Calculated properties

KYHgTe₃ (space group Cmcm) | r²SCAN+rVV10 | net magnetic moment 0.00 μB/formula unit
Ni2RuSe6 (space group P21/c) | DFT-r2SCAN | magnetic moment per formula unit 0.00 μB
Co₅Ga₃ (space group Cmmm) | BLYP | total magnetic moment 4.43 μB per formula unit
NaAg₁₅Cd₈Si₈S₃₂ (space group P1) | r²SCANh | net moment 0.00 μB/formula unit
C₁₂H₁₆Cl₂CuN₄O₂ (space group P-1) | r²SCAN+rVV10 | magnetic moment 0.00 μB per formula unit
Tl₂Zr₈N₇ (space group P-3m1) | r²SCAN+rVV10 | total spin moment 0.00 μB/formula unit
BaTe₃ (barium tritelluride) (space group P-42₁m) | DFT-r2SCAN | magnetic moment per formula unit 0.00 μB
NiPd₂Te₂ (space group Ibam) | DFT-PBEsol | magnetic moment 0.00 μB/formula unit
Ni3Si2 (space group Pnma) | DFT-PBEsol | net moment 0.00 μB/formula unit
Y3Pt8Ga3 (space group Pm-3m) | DFT-r2SCAN | magnetic moment per formula unit 0.00 μB
VF3 (space group C2/m) | rVV10 (remark: another spin order may be lower) | magnetic moment per formula unit 2.0 μB
Li₂BeP₄O₁₂ (space group P-4) | DFT-HSE06 | magnetic moment 0.00 μB/formula unit